compound	symmetry	case	theory	remark	result	lab value
monoclinic ZrO2	P21/c	defect pair of Al on the Zr site and Al on the Zr site (Al_Zr–Al_Zr)	r²SCAN	-	transition level ε(0/-2) measured from the VBM 1.05 eV	-
Eu2PdH4	Pnma	(010) face, terminated by H over Eu2PdH2	r²SCAN	-	shift of the outer H atoms toward the vacuum, relative to the slab midplane -0.02 Å	-
ordered CdS0.25Se0.25Te0.5	R3m	+0.5% (0001) biaxial strain	r²SCAN	without LO-TO splitting	highest-frequency Γ mode without LO–TO splitting 266 cm-1	-
Hf3Zn3N	Fd-3m	-	r²SCAN	-	pressure coefficient dω/dp of the highest optical phonon 5.4 cm-1/GPa; −∂ln ν/∂ln V for the topmost phonon mode 1.42; minimum of −∂ln ωi/∂ln V over modes with ωi ≥ 50 cm-1 1.0; bulk modulus (K) 150 GPa	-
ZrW2O8	P213	F on the O site (F_O), lattice site 4a (0.48 0.48 0.48), growth environment most favourable for its incorporation	r2SCAN with HSE06 band edges	-	energy of formation for net charge +1 with the electron chemical potential at the VBM -2.96 eV; energy of formation for net charge 0 with the electron chemical potential at the VBM 1.10 eV	-
Ba5V3O12F	P63/m	antisite F on the O sublattice (F_O), on the 12i (0.09, 0.35, 0.58) site	HSE	-	transition level ε(+1/0) measured from the VBM 3.48 eV; transition level ε(+1/0) measured down from the CBM 2.20 eV	-
KBaPO4	Pnma	(100) surface, ending in Ba over O, from the bulk band edges	r²SCAN	-	surface electron affinity (EA) -1.67 eV	-
BaTi2As2O	P4/mmm	-	PBEsol+DMFT	-	largest lasting magnetic moment of any d shell in the paramagnetic regime 0.252 μB; highest instantaneous on-site magnetic moment of the d electrons 1.512 μB; quasiparticle mass renormalisation 1.318	-
KCaSb	P4/nmm	-	HSE	-	computed minimum direct energy gap 2.43 eV	-
SrMnAl4	Pmma	-	r²SCAN	-	magnetic moment at the Mn site 2.63 μB	-
AgCuAl2O4	P-6m2	-	r²SCAN	-	peak center of the strongest Raman line 738 cm-1; percentage of the total Raman spectral area in the strongest line 50; absolute Raman scattering efficiency of the strongest line 460 ×10⁻⁹ per cm per sr; spectrally integrated Raman efficiency (all bands) 920 ×10⁻⁹ per cm per sr; directionally averaged high-frequency permittivity 5.30	-
La2CuInSe5	Pnma	-	r²SCAN	-	closest Cu–Se contact distance 2.40 Å; closest In–Se contact distance 2.70 Å; closest La–Se contact distance 3.05 Å	-
TmWO4Cl	P-1	-	r²SCAN	-	highest infrared-active longitudinal optical mode frequency 1010 cm-1	-
Tutton salt Rb2Cu(SO4)2·6H2O	-	-	r²SCAN	-	closest H–O contact distance 0.98 Å; closest S–O contact distance 1.47 Å; closest Cu–O contact distance 1.95 Å; closest Rb–O contact distance 2.94 Å	-
Sr2InTaO6	C2/m	Mg on the In site (Mg_In), growth conditions most conducive to defect formation	r2SCAN with HSE06 band edges	further charges may be stable	energy of formation for net charge 0 with the electron chemical potential at the VBM 1.20 eV; energy of formation for net charge -1 with the electron chemical potential at the VBM 2.16 eV	-
Mn4InC2As	P-6m2	-	r²SCAN	metallic, and in good metals electrons carry most of the heat	bulk-to-shear modulus ratio 1.61; vl 5.87 km/s; transverse speed of sound 3.42 km/s; vm 3.79 km/s; Debye temperature θD 492 K; minimum lattice thermal conductivity 1.3 W/(m K)	-
LaMnF5	C2/c	-	r2SCAN+U	-	u_rms(La) along a at 298 K 0.086 Å; √⟨u_b²⟩ of La at 298 K 0.095 Å; rms displacement of La along c at 298 K 0.090 Å; u_rms(Mn) along a at 298 K 0.091 Å; √⟨u_b²⟩ of Mn at 298 K 0.096 Å; rms displacement of Mn along c at 298 K 0.100 Å	-
Pa-3 CoS2(100) on I4/mmm TiAl3(001)	-	-	r2SCAN+rVV10	-	ideal work of separation 2.53 J/m²; minimum atom–atom distance between film and substrate 2.28 Å	-
Cu3SeAt	Cm	-	r2SCAN+rVV10	-	average volume of copper atoms by Bader partitioning 13.3 Å^3; average volume of selenium atoms by Bader partitioning 25.1 Å^3; average volume of astatine atoms by Bader partitioning 39.6 Å^3	-
K2OsCOBr5	Pnma	(011) surface, ending in O over KBr, from the bulk band edges	HSE	-	surface electron affinity (EA) 4.63 eV	-
YMn2GaC	Cmcm	-	r²SCAN	-	electronic density of states at the Fermi level N(EF) 0.32 per eV per atom	-
Ag2CdGeS4	I-4	(121) face	r²SCAN	-	γ_surf 0.48 J/m²	-
Ca2RuPdSn4	Amm2	-	r²SCAN	-	interband ε2 at 3 eV 13; interband ε2 at 5 eV 8.3	-
TaAlB	Cmcm	-	r²SCAN	-	mean atoms-in-molecules (AIM) charge on Ta 0.68 e; mean atoms-in-molecules (AIM) charge on Al 0.54 e; mean atoms-in-molecules (AIM) charge on B -1.22 e	-
ordered ZnSn0.5Si0.5P2	I-4	Al on the Sn site (Al_Sn), growth conditions most conducive to defect formation	r2SCAN with HSE06 band edges	-	defect formation energy at mid-gap -0.06 eV	-
ZrAl2Ge	I4/mmm	-	r2SCAN+rVV10	-	formation energy -0.49 eV per atom	-
Y6Bi5Te	C2/m	(10-1) face	r2SCAN+rVV10	-	γ_surf 0.66 J/m²	-
CrNiCo4Al2	R-3m	-	PBEsol+DMFT	-	largest lasting magnetic moment of any d shell in the paramagnetic regime 1.736 μB; highest instantaneous on-site magnetic moment of the d electrons 2.539 μB; quasiparticle mass renormalisation 2.451	-
Ba2RuAgC	P4/mmm	-	DFT-LDA	-	atomic volume 24.8 A^3/atom	-
MnPdF6	R-3	-	r2SCAN+U	-	atomic volume 12.4 A^3/atom	-
LN-type ZnSnO3	-	under biaxial strain of +1.5% in the (11-20) plane, other dimensions fixed	HSE	-	computed bandgap energy 2.88 eV	unstrained ZnSnO3 (R3c): band gap = 3.4 eV
YCu5 on InAlP2(001)	-	-	r2SCAN with HSE06 band edges	this method failed its lab check	electron Schottky barrier 0.70 eV; hole Schottky barrier 1.54 eV	-